Simulation summary

formula  space group  system  functional  result
Cr1 Hf3 N5  Cmc2_1, #36  -  r²SCAN  density 10.76 g/cm³; energy above competing phases 54 meV/atom; cohesive energy 6.76 eV/atom
Eu1 Na1 Tl2  Fm-3m, #225  -  r²SCAN  states at the Fermi level per eV per atom of its element (Eu 5d) 0.44; states at the Fermi level per eV per atom of its element (Eu 4f) 0.53; states at the Fermi level per eV per atom of its element (Tl 6s) 0.044; states at the Fermi level per eV per atom of its element (Tl 6p) 0.53
Lu5 Te7(001)  C2/m, #12  -  r²SCAN  surface energy 0.36 J/m2
C10H10Cl2HgN6O2  P-1, #2  -  r²SCAN+rVV10  shear modulus 7.0 GPa; Young's modulus 18.3 GPa; Poisson ratio 0.31; density 2.59 g/cm³; hydrostatic bulk modulus 14.5 GPa; universal anisotropy index 5.4
Ag2 Br4 Ge1  Fdd2, #43  -  r²SCAN+rVV10  field gradient Vzz (Ag) 0.87 ×10²¹ V/m²; field gradient's asymmetry (Ag) 0.56; field gradient Vzz (Ge) 1.98 ×10²¹ V/m²; field gradient's asymmetry (Ge) 0.58; quadrupole coupling size (Ge) 9.37 MHz; highest NQR line (Ge) 1.52 MHz
Pm-3m KMgF3(100) on Fm-3m LiBr(100)  -  -  r²SCAN+rVV10 with HSE06 band edges  valence offset (film less substrate) -2.36 eV; conduction offset (film less substrate) 1.31 eV
Lu2OsAg  Fm-3m  -  r²SCAN  absorption of a small sphere in water (400 to 700 nm) 18 μm²/μm³; absorption of a small sphere in water (700 to 1350 nm) 4.7 μm²/μm³
Ag3 Pt4 Rh1  P3m1, #156  -  DFT-LDA  net moment 0.00 μB/atom
Na3UGe2Se6  C2/m  -  HSE  theoretical least direct gap 1.56 eV
ordered Zr0.75Ti0.25O2  I-42m, #121  interstitial H, growth conditions giving the lowest defect formation energy  r²SCAN with HSE06 band edges  formation energy with Fermi level at valence band top (charge +1) -1.76 eV; formation energy with Fermi level at valence band top (charge -1) 6.24 eV
3R β-CuSCN  R3m  holes  HSE06 with spin–orbit coupling  Seebeck coefficient at 300 K (doping 1e+18 per cm³) 540 μV/K; Seebeck coefficient at 300 K (doping 1e+19 per cm³) 344 μV/K; Seebeck coefficient at 300 K (doping 1e+20 per cm³) 163 μV/K; Seebeck coefficient at 300 K (doping 1e+21 per cm³) 44 μV/K
Zr2Ru3Ni  R-3m  -  HSE  volume 15.5 Å³/atom